At the r2SCAN+U level, CoZnCuF$_{6}$ in C2/c shows a nearest neighbours (Cu–F) of 1.94 Å, a nearest neighbours (Zn–F) of 1.94 Å and a nearest neighbours (Co–F) of 2.00 Å.
At the DFT (r2SCAN) level, a (332)-oriented surface of CoFe$_{8}$ in I4/mmm shows a surface energy of 2.7 J/m².
According to DFT (r2SCAN), Dy$_{2}$EuS$_{4}$ in Pnma has a percent change of axes for 1 percent of volume (a) of 0.54, a percent change of axes for 1 percent of volume (b) of 0.21 and a percent change of axes for 1 percent of volume (c) of 0.24.
At the r2SCAN+rVV10 level, C$_{6}$H$_{14}$N$_{4}$O$_{6}$ in P2$_{1}$/c shows an energy of formation of -0.6 eV per atom.